## hexagonal PdTe
r²SCAN+rVV10 results
density: 9.07 g/cm³
cohesive energy: 3.84 eV/atom
states at Fermi level: 0.522 per eV per atom
measured: density = 9.18 g/cm³ (kotulskite, nickeline type), cohesive energy = 626 kJ/mol (heats of formation)

## triclinic AlSn4Ta3O13 (P1)
r²SCAN results
net moment: 0.00 μB/atom

## monoclinic GaSiI3 (P2_1/m)
r²SCAN+rVV10 results
volume: 35.7 Å³/atom

## tetragonal double perovskite Ba2HoTaO6
r²SCAN results
volume: 15.0 Å³/atom